Computed values

Q: What does r²SCAN give for IrZnBa2O6 (Fm-3m)?
A: The one-dimensional rms displacement of Ba atoms at 298 K is 0.075 Å, the one-dimensional rms displacement of Zn atoms at 298 K is 0.079 Å, the one-dimensional rms displacement of Ir atoms at 298 K is 0.054 Å and the one-dimensional rms displacement of O atoms at 298 K is 0.088 Å.